Simulation summary

Ti2PtAu [P4/mmm] / r²SCAN / largest on-site spin moment (sphere-integrated): 0.72 Bohr magnetons
V3O2F6 [P-1] / r2SCAN+U / largest on-site spin moment (sphere-integrated): 1.49 Bohr magnetons
La3Cr2C6 [P63/m] / r²SCAN / largest on-site spin moment (sphere-integrated): 2.15 Bohr magnetons / energy of the lowest competing magnetic order relative to the lowest altermagnetic order: -25 meV per magnetic atom
Cs2Cu2USe4 [C2/m] / r2SCAN+rVV10 / largest on-site spin moment (sphere-integrated): 2.05 Bohr magnetons
Na2TlOsBr8 [P2/m] / r2SCAN+rVV10 / largest on-site spin moment (sphere-integrated): 0.73 Bohr magnetons
MnPt2Zn2 [Cmmm] / r²SCAN / largest on-site spin moment (sphere-integrated): 4.02 Bohr magnetons
MnSn2SbTe5 [Cmc21] / r2SCAN+rVV10 / largest on-site spin moment (sphere-integrated): 3.88 Bohr magnetons / energy of the lowest competing magnetic order relative to the lowest altermagnetic order: -38 meV per magnetic atom
HgMnBr3 [C2/m] / r2SCAN+U+rVV10 / largest on-site spin moment (sphere-integrated): 4.51 Bohr magnetons
FrCmSe4 [P4/nbm] / r2SCAN+rVV10 / largest on-site spin moment (sphere-integrated): 6.80 Bohr magnetons
Mn3FeN [Pm-3m] / r²SCAN / largest on-site spin moment (sphere-integrated): 3.02 Bohr magnetons
SrMnGe2S6 [C2/c] / r2SCAN+rVV10 / largest on-site spin moment (sphere-integrated): 4.15 Bohr magnetons
CaCuTeO5 [C2/c] / r2SCAN+U / largest on-site spin moment (sphere-integrated): 0.71 Bohr magnetons
Fe5Ir4 [I4/mmm] / r²SCAN / largest on-site spin moment (sphere-integrated): 3.11 Bohr magnetons
CmNbO4 [P2/c] / r²SCAN / largest on-site spin moment (sphere-integrated): 6.44 Bohr magnetons